When 2H-zinc sulfide ((0001) in-plane biaxial strain of +2.25%) is calculated with r²SCAN, the E(ε) − E(0) is 9.709 meV/atom and the direction-averaged in-plane stress σ_ip (positive for tension) is 3.491 GPa.
We ran PET-OMat-S (machine-learned potential) on L12 Ag3Mg ((001) biaxial strain, ε_∥ = -2.4%, ε_⊥ = 0) and found that its E(ε) − E(0) is 11.50 meV/atom and its direction-averaged in-plane stress σ_ip (positive for tension) is -4.495 GPa.
When TiSi2C3 (space group P3m1, No. 156) ((0001) in-plane biaxial strain of -1.5%) is calculated with PET-OMat-S (machine-learned potential), the E(ε) − E(0) is 7.287 meV/atom and the direction-averaged in-plane stress σ_ip (positive for tension) is -7.006 GPa.
We ran GGA-PBEsol on ZnBeSeTe (space group P3m1, No. 156) ((0001) biaxial strain, ε_∥ = -1.5%, ε_⊥ = 0) and found that its E(ε) − E(0) is 5.906 meV/atom and its direction-averaged in-plane stress σ_ip (positive for tension) is -2.491 GPa.
When W2CsO6 (space group Fd-3m, No. 227) ((001) in-plane biaxial strain of -2%) is calculated with GGA-PBEsol, the E(ε) − E(0) is 10.16 meV/atom and the direction-averaged in-plane stress σ_ip (positive for tension) is -5.278 GPa.
When MnVTa2 (space group P2/m, No. 10) ((001) in-plane biaxial strain of -2%) is calculated with GGA-PBE (remark: doubtful), the E(ε) − E(0) is 10.55 meV/atom.
We ran GGA-PBEsol on ZnAl2O4 spinel (space group Fd-3m) (+2.4% uniaxial strain along [001]) and found that its E(ε) − E(0) is 2.889 meV/atom and its uniaxial stress σ (positive in tension) is 4.346 GPa.
When half-Heusler LiZnAs (space group F-43m) (-3% biaxial strain in the (001) plane) is calculated with TPSS, the E(ε) − E(0) is 16.15 meV/atom and the direction-averaged in-plane stress σ_ip (positive for tension) is -3.899 GPa.
When cubic potassium tantalate ((001) in-plane biaxial strain of +1.2%) is calculated with r²SCAN, the E(ε) − E(0) is 5.331 meV/atom and the direction-averaged in-plane stress σ_ip (positive for tension) is 5.778 GPa.
When ruthenium ((0001) in-plane biaxial strain of +2.25%) is calculated with EAM (force field), the E(ε) − E(0) is 11.84 meV/atom and the direction-averaged in-plane stress σ_ip (positive for tension) is 7.584 GPa.
When zinc-blende ZnSe (space group F-43m) (-1% biaxial strain in the (001) plane) is calculated with r²SCAN, the E(ε) − E(0) is 1.419 meV/atom and the direction-averaged in-plane stress σ_ip (positive for tension) is -0.858 GPa.
We ran PET-OMat-S (machine-learned potential) on rock-salt yttrium monosulfide (space group Fm-3m, No. 225) (uniaxial strain ε = -1% along [110]) and found that its E(ε) − E(0) is 0.204 meV/atom and its uniaxial stress σ (positive in tension) is -0.315 GPa.
We ran PBE+D3(BJ) on rock-salt NaCl (space group Fm-3m) (+1.6% uniaxial strain along [110]) and found that its E(ε) − E(0) is 0.637 meV/atom and its uniaxial stress σ (positive in tension) is 0.576 GPa.
When Ga2In2SSe3 (space group P3m1, No. 156) ((0001) in-plane biaxial strain of -1%) is calculated with MACE-MPA-0+D3(BJ) (machine-learned potential), the E(ε) − E(0) is 1.746 meV/atom and the direction-averaged in-plane stress σ_ip (positive for tension) is -1.043 GPa.
When Nb2LiKO6 (space group R3m, No. 160) ((0001) in-plane biaxial strain of +1.6%) is calculated with GGA-PBE, the E(ε) − E(0) is 3.225 meV/atom and the direction-averaged in-plane stress σ_ip (positive for tension) is 1.835 GPa.
When AlTi2C MAX phase ((0001) in-plane biaxial strain of +1%) is calculated with CHGNet 0.3.0 (machine-learned potential), the E(ε) − E(0) is 1.771 meV/atom and the direction-averaged in-plane stress σ_ip (positive for tension) is 1.886 GPa.
When gallium antimonide ((001) in-plane biaxial strain of -1%) is calculated with r²SCAN, the E(ε) − E(0) is 1.582 meV/atom and the direction-averaged in-plane stress σ_ip (positive for tension) is -0.915 GPa.
When wurtzite silicon carbide ((11-20) in-plane biaxial strain of +0.8%) is calculated with MEAM (force field), the E(ε) − E(0) is 2.135 meV/atom and the direction-averaged in-plane stress σ_ip (positive for tension) is 4.115 GPa.
We ran RPBE on zinc-blende aluminum phosphide ((001) in-plane biaxial strain of +1%) and found that its E(ε) − E(0) is 1.599 meV/atom and its direction-averaged in-plane stress σ_ip (positive for tension) is 1.221 GPa.
We ran LDA on α-calcium fluoride ((001) in-plane biaxial strain of +1.5%) and found that its E(ε) − E(0) is 3.605 meV/atom and its direction-averaged in-plane stress σ_ip (positive for tension) is 2.901 GPa.
We ran Stillinger-Weber (force field) on a 2D form of MoWS4 (isotropic in-plane strain of +1.5%) and found that its E(ε) − E(0) is 5.532 meV/atom and its mean in-plane stress (σ_xx + σ_yy)/2 (negative in compression) is 2.018 N/m.
When W4S5Se3 (space group Pm, No. 6) ((001) in-plane biaxial strain of +0.5%) is calculated with GFN1-xTB (tight binding), the E(ε) − E(0) is 0.626 meV/atom and the direction-averaged in-plane stress σ_ip (positive for tension) is 1.119 GPa.
We ran GGA-PBEsol on NiAs-type SnAu ((11-20) biaxial strain, ε_∥ = +1.6%, ε_⊥ = 0) (remark: doubtful) and found that its E(ε) − E(0) is 6.979 meV/atom.
When Pb4Te3Se (space group Pm-3m, No. 221) (uniaxial strain ε = +2% along [110]) is calculated with GGA-PBEsol, the E(ε) − E(0) is 1.719 meV/atom and the uniaxial stress σ (positive in tension) is 0.938 GPa.